First-principles data

- RbGdS2 (R-3m), (10-14) surface, ending in S over RbGd: r2SCAN+rVV10 on-site magnetic moment μ of the outermost Gd atoms 6.96 μ_B